Calculated properties

Within DFT (PBE), Fe1 Hf4 Sb2 Sc2 (No. 38) is found to have a conventional cell volume of 379.4 Å³, a number of atoms in the cell of 18 and a volume per atom of 21.08 Å³. TiNbC2 (P4/mmm) was studied in DFT (PBEsol), where its unit cell volume (4 atoms) equals 41.99 Å³. Within mBEEF, Mg2 Pt3 Zr1 (No. 123) is found to have a cell volume V (Z = 1) of 96.07 Å³ and a volume per atom of 16.01 Å³. rhodium oxyhydroxide (No. 31) was studied in r2SCAN meta-GGA, where its volume of the conventional unit cell (Z = 2) equals 66.08 Å³ and its volume per atom equals 8.260 Å³. Within HSE06 hybrid DFT, Al1 Zr5 (No. 65) is found to have a unit cell volume of 261.6 Å³, a number of atoms in the cell of 12 and a volume per atom of 21.80 Å³. tetragonal SZO (No. 140) was studied in DFT (PBEsol), where its volume of the unit cell (20 atoms) equals 273.9 Å³. BaCa2In6O12 (P-6) was studied in HSE06 hybrid DFT, where its cell volume V (21 atoms) equals 274.9 Å³. Li6 Si1 Ti1 (No. 115) was studied in r2SCAN meta-GGA, where its cell volume V (80 atoms) equals 1550 Å³ and its volume per atom equals 19.38 Å³. Ag5 Ni1 Rh4 (No. 156) was studied in r2SCAN meta-GGA, where its conventional cell volume (10 atoms) equals 151.7 Å³. Ca3MoO6 (P21/c) was studied in HSEsol, where its volume of the unit cell (20 atoms) equals 248.6 Å³. Within DFT (PBEsol), Pd12 V1 W2 (No. 87) is found to have a unit cell volume (30 atoms) of 431.8 Å³. Within r2SCAN meta-GGA, Li1 Na1 Rb2 S2 (No. 115) is found to have a cell volume of 155.1 Å³ and a number of formula units Z of 1. Within r2SCAN+rVV10, Ca1 Pb2 Sn1 Te4 (No. 123) is found to have a unit cell volume of 265.3 Å³ and a number of formula units Z of 1. Within AM05, wurtzite indium(III) nitride is found to have a volume of the conventional unit cell (Z = 2) of 61.92 Å³ and a volume per atom of 15.48 Å³. KTlCrCl4 (P21) was studied in r2SCAN+rVV10, where its cell volume equals 380.1 Å³ and its number of atoms in the cell equals 14. Within r2SCAN meta-GGA, ordered In$_{0.6}$Ga$_{0.4}$P$_{0.8}$As$_{0.2}$ (No. 119) is found to have a unit-cell volume (20 atoms) of 478.5 Å³. Al2 Fe7 (No. 164) was studied in r2SCAN meta-GGA, where its cell volume (Z = 1) equals 108.5 Å³. Within r2SCAN meta-GGA, Ca2Rh5SnB2 (P4/mbm) is found to have a unit cell volume (20 atoms) of 290.6 Å³. Within DFT (PBEsol), zinc(II) oxide (No. 87) is found to have a volume of the unit cell (16 atoms) of 225.5 Å³. Ba2 In1 K1 O4 (No. 121) was studied in r2SCANh, where its cell volume V equals 287.4 Å³ and its number of atoms in the cell equals 16. Within OFR2, ordered YHf$_{0.5}$Ti$_{1.5}$Ir$_{2}$ (No. 21) is found to have a unit cell volume (20 atoms) of 389.7 Å³. hcp palladium (No. 194) was studied in SevenNet-0 (machine-learned potential), where its unit cell volume (2 atoms) equals 30.94 Å³. Within SG4, TiAuZnSi (Pmmm) is found to have a volume of the unit cell of 59.37 Å³, a number of formula units Z of 1 and a volume per atom of 14.84 Å³. Within DFT (PBEsol), Al2 As2 B1 Ga1 Sb2 (No. 8) is found to have a volume of the conventional unit cell (16 atoms) of 366.2 Å³.